Calculated properties

With PBEsol, quasi-harmonic to first order, at constant pressure, we obtain for CaPdH2 in P4/mmm a heat capacity at constant pressure at 300 K by PBEsol of 66.0 J/(mol K). Calculations on LiSrScF6 in P-31c with r²SCAN, harmonic, at constant volume yield a harmonic heat capacity at 298 K by r2SCAN of 191.7 J/(mol K). With self-consistent phonons (a learned potential corrected by r²SCAN, on DFT's structure as the potential relaxed it when warm), we obtain for BeGeAs₂ in I4̄2d, no. 122 (temperature: 300) a vibrational free energy at 300 K by SCPH in a potential corrected to r2SCAN of 9.9 meV per atom, a vibrational entropy at 300 K by SCPH in a potential corrected to r2SCAN of 103.6 J/(mol K), a temperature from which it is stable by SCPH in a potential corrected to r2SCAN of 0.0 K and an anharmonicity σ, without zero-point motion, at 300 K by SCPH in a potential corrected to r2SCAN of 0.16. Calculations on Sr in Fm3̄m, no. 225 with PBEsol yield a mean linear thermal expansion coefficient at 300 K of 20.92 10⁻⁶/K, a mean Grüneisen parameter at 300 K of 0.953, a heat capacity at constant pressure at 300 K of 26.02 J/(mol K) and an entropy at 298.15 K of 54.10 J/(mol K). Measurements on it find a linear thermal expansion coefficient of 22.5 10⁻⁶/K (298 K), a Grüneisen parameter of 1, a heat capacity of 25.15 J/(mol K) (298.15 K) and a standard entropy of 54.4 J/(mol K) (298 K). Calculations on SrSi in Cmcm, no. 63 with PBEsol yield a lowest optical phonon at the zone centre (negative if imaginary) of 110.0 cm⁻¹, a mean linear thermal expansion coefficient at 300 K of 13.33 10⁻⁶/K, a mean Grüneisen parameter at 300 K of 1.284, a heat capacity at constant pressure at 300 K of 48.06 J/(mol K) and an entropy at 298.15 K of 67.88 J/(mol K). With a learned potential, harmonic, on a structure that the potential relaxed and DFT didn't, we obtain for LiPdH in P-6m2 (element: Pd) a ratio of the lowest phonon gap's upper edge to its lower (1 if there is no gap) by a learned potential of 1.19, a zero-point energy by a learned potential of 91.6 meV per atom, a vibrational entropy at 298 K by a learned potential of 66.9 J/(mol K), a mean frequency of Pd's vibrations by a learned potential of 107 cm⁻¹ and a root-mean-square displacement of Pd along one axis at 298 K by a learned potential of 0.116 Å. With PBEsol, quasi-harmonic to first order, at constant pressure, we obtain for Nb₃SnH in Ama2, no. 40 a heat capacity at constant pressure at 300 K by PBEsol of 99.0 J/(mol K). With r²SCAN, harmonic, we obtain for ScCoH₆ in F4̄3m, no. 216 a ratio of the lowest phonon gap's upper edge to its lower (1 if there is no gap) by r2SCAN of 1.06, a zero-point energy by r2SCAN of 173.9 meV per atom, a vibrational entropy at 298 K by r2SCAN of 73.6 J/(mol K) and a harmonic heat capacity at 298 K by r2SCAN of 81.6 J/(mol K). With PET-OMAD-S (machine-learned potential), we obtain for MgAgBi in F-43m a lowest optical phonon at the zone centre (negative if imaginary) of 115.1 cm⁻¹, a mean linear thermal expansion coefficient at 300 K of 21.90 10⁻⁶/K, a mean Grüneisen parameter at 300 K of 2.102, a heat capacity at constant pressure at 300 K of 75.78 J/(mol K) and an entropy at 298.15 K of 133.77 J/(mol K). Calculations on Tm2TeS2 in Immm with PBEsol, harmonic yield a ratio of the lowest phonon gap's upper edge to its lower (1 if there is no gap) by PBEsol of 1.17, a zero-point energy by PBEsol of 28.9 meV per atom and a vibrational entropy at 298 K by PBEsol of 192.5 J/(mol K). With PBEsol, quasi-harmonic to first order, at constant pressure, we obtain for NbFeSb half-Heusler a heat capacity at constant pressure at 300 K by PBEsol of 69.3 J/(mol K). With a learned potential, harmonic, on a structure that the potential relaxed and DFT didn't, we obtain for Cs2SiIF5 in P-6 a ratio of the lowest phonon gap's upper edge to its lower (1 if there is no gap) by a learned potential of 1.48, a zero-point energy by a learned potential of 51.1 meV per atom and a vibrational entropy at 298 K by a learned potential of 324.9 J/(mol K).